Formula; Symmetry; Theory; Result
Au7Bi2; R-3m; DFT-r2SCAN; "energy above hull 47 meV/atom; cohesive energy 3.13 eV/atom; states at Fermi level 0.18 per eV per atom; unenhanced Sommerfeld coefficient 3.87 mJ/(mol K²); density 15.66 g/cm³; formation energy with spin-orbit coupling 0.063 eV/atom"
Mg4In7Al; P-3m1; DFT-r2SCAN; "energy above hull 65 meV/atom; cohesive energy 2.31 eV/atom; states at Fermi level 0.42 per eV per atom; unenhanced Sommerfeld coefficient 11.9 mJ/(mol K²); density 5.47 g/cm³"
Ag3NpSe4; C2/m; DFT-r2SCAN; "energy above hull 41 meV/atom; cohesive energy 3.56 eV/atom; states at Fermi level 0.33 per eV per atom; unenhanced Sommerfeld coefficient 6.24 mJ/(mol K²); density 7.90 g/cm³; formation energy with spin-orbit coupling -0.661 eV/atom"
Ca4MgZnGa2; R-3m; DFT-r2SCAN; "energy above hull 33 meV/atom; cohesive energy 2.49 eV/atom; states at Fermi level 0.44 per eV per atom; unenhanced Sommerfeld coefficient 8.24 mJ/(mol K²); density 3.17 g/cm³"
Ni9GaAs2; P4/mmm; DFT-r2SCAN; "energy above hull 37 meV/atom; cohesive energy 4.40 eV/atom; states at Fermi level 0.46 per eV per atom; unenhanced Sommerfeld coefficient 13.0 mJ/(mol K²); density 9.31 g/cm³"
Ca2BiSb2; Immm; r2SCAN+rVV10; "energy above hull 43 meV/atom; cohesive energy 3.34 eV/atom; states at Fermi level 0.44 per eV per atom; unenhanced Sommerfeld coefficient 5.15 mJ/(mol K²); density 5.90 g/cm³; formation energy with spin-orbit coupling -0.830 eV/atom"
Sc3Co2; C2/m; DFT-r2SCAN; "energy above hull 105 meV/atom; cohesive energy 4.44 eV/atom; states at Fermi level 0.56 per eV per atom; unenhanced Sommerfeld coefficient 6.65 mJ/(mol K²); density 4.64 g/cm³"
SrMgPdZn2; Imm2; DFT-r2SCAN; "energy above hull 40 meV/atom; cohesive energy 2.50 eV/atom; states at Fermi level 0.44 per eV per atom; unenhanced Sommerfeld coefficient 5.15 mJ/(mol K²); density 5.44 g/cm³"
YbRh6As4; P-6m2; DFT-r2SCAN; "energy above hull 0.0 meV/atom; cohesive energy 4.93 eV/atom; states at Fermi level 0.74 per eV per atom; unenhanced Sommerfeld coefficient 19.2 mJ/(mol K²); density 10.63 g/cm³; formation energy with spin-orbit coupling -0.730 eV/atom"
Ba4CuSb3O12; Im-3m; DFT-r2SCAN; "energy above hull 2 meV/atom; cohesive energy 4.90 eV/atom; states at Fermi level 0.11 per eV per atom; unenhanced Sommerfeld coefficient 5.2 mJ/(mol K²); density 6.90 g/cm³; formation energy with spin-orbit coupling -2.207 eV/atom"
ZrPdP; P-62m; DFT-r2SCAN; "energy above hull 50 meV/atom; cohesive energy 5.53 eV/atom; states at Fermi level 0.68 per eV per atom; unenhanced Sommerfeld coefficient 4.77 mJ/(mol K²); density 7.89 g/cm³"
Sm2Co17H3; R-3m; DFT-r2SCAN; "energy above hull 92 meV/atom; states at Fermi level 0.74 per eV per atom; unenhanced Sommerfeld coefficient 38.7 mJ/(mol K²); density 8.85 g/cm³; net moment without 4f moments 27.37 μB per formula unit"
Y3Pd5Ga6; Pmmn; DFT-r2SCAN; "energy above hull 8 meV/atom; cohesive energy 4.41 eV/atom; states at Fermi level 0.46 per eV per atom; unenhanced Sommerfeld coefficient 15.3 mJ/(mol K²); density 8.05 g/cm³"
Nb2Fe3Ga; P63/mmc; DFT-r2SCAN; "energy above hull 7 meV/atom; cohesive energy 5.14 eV/atom; states at Fermi level 0.98 per eV per atom; unenhanced Sommerfeld coefficient 13.86 mJ/(mol K²); density 8.43 g/cm³"
LaAu9Bi2; R-3m; DFT-r2SCAN; "energy above hull 36 meV/atom; cohesive energy 3.53 eV/atom; states at Fermi level 0.39 per eV per atom; unenhanced Sommerfeld coefficient 11.0 mJ/(mol K²); density 15.12 g/cm³; formation energy with spin-orbit coupling -0.243 eV/atom"
Cs3AgMn2Br9; P-3m1; r2SCAN+U+rVV10; "energy above hull 19 meV/atom; states at Fermi level 0.13 per eV per atom; unenhanced Sommerfeld coefficient 4.8 mJ/(mol K²); density 4.79 g/cm³"